DFT results

| crystal | symmetry | system | method | remark | result |
|---|---|---|---|---|---|
| Mg3HfTi2Ag6 | Cmmm | +1% strain applied along the [100] axis | DFT-HSE06 | - | density of states N(E) averaged over approximately E_F ± 0.4 eV 0.436 states/eV per atom; DOS spin polarization near E_F 9.07 %; maximum atom-resolved spin moment 1.194 μ_B |
| ZnTe(110)–ScGa interface | - | - | DFT-r2SCAN | - | specific interfacial energy 0.08 J/m2 |
| matlockite-type strontium bromide fluoride | P4/nmm | - | HSE06+D3 | - | calculated smallest direct gap 6.37 eV; calculated band gap including spin-orbit coupling 6.18 eV; density 4.90 g/cm³; formation energy ΔE_cp relative to the most competing phases -66 meV atom⁻¹ |
| Ag3TaSSe3 | R3m | - | rev-vdW-DF2 | - | directionally averaged hole effective mass (harmonic mean) 0.670 mₑ; modulus of rigidity (Hill average) 8.93 GPa; Hill-averaged Young's modulus 23.55 GPa; C11 31.59 GPa; C12 13.42 GPa |
| Sr3La2Co4FeO15 | P1 | - | r2SCAN+U | - | density 6.27 g/cm³ |
| Ba2Mg3 | Fdd2 | - | DFT-r2SCAN | metallic, and in good metals electrons carry most of the heat | bulk-to-shear modulus ratio 2.75; longitudinal elastic wave velocity (v_l) 3.04 km/s; S-wave velocity V_S 1.50 km/s; v_m 1.69 km/s; θ_D 148 K; minimum lattice thermal conductivity 0.29 W/m·K |
| Rb2Mg3Br8 | C2/m | - | r2SCAN+rVV10 | - | DOS effective mass m_d* of the conduction band 0.36 mₑ; effective density of states in the conduction band at 300 K 5.5e+18 cm^-3; energy distance from the lowest conduction band to the next 1.51 eV; effective hole mass 3.9 mₑ; valence-band density-of-states effective mass 8.1 mₑ; effective DOS N_v (T = 300 K) 5.8e+20 cm^-3 |
| cubic MgTe2(110) covered by rhombohedral Bi(01-12) | - | - | r2SCAN+rVV10 | this method failed a lab check: work of separation | ideal work of separation 0.38 J/m2 |